monoclinic ZrO2, magnesium–magnesium defect pair (Mg_Zr–Mg_Zr) by HSE06 (remark: shallow levels aren't counted) → lowest stable charge -4 e
α-Al2O3 (space group R-3c, #167), lanthanum–zinc defect pair (La_Al–Zn_Al) by HSE06 (remark: shallow levels aren't counted) → lowest stable charge -1 e
monoclinic Ga2O3, carbon–vacancy defect pair (C_O–Va_O) by HSE06 (remark: shallow levels aren't counted) → lowest stable charge -2 e
anatase TiO2 (space group I41/amd, #141), vacancy–vacancy defect pair (Va_O–Va_Ti) by HSE06 (remark: shallow levels aren't counted) → lowest stable charge -2 e
alpha-quartz SiO2 (space group P3221, #154), aluminum–nitrogen defect pair (Al_Si–N_O) by HSE06 (remark: shallow levels aren't counted) → lowest stable charge -2 e
monoclinic HfO2 (space group P21/c, #14), barium–strontium defect pair (Ba_Hf–Sr_Hf) by HSE06 (remark: shallow levels aren't counted) → lowest stable charge -4 e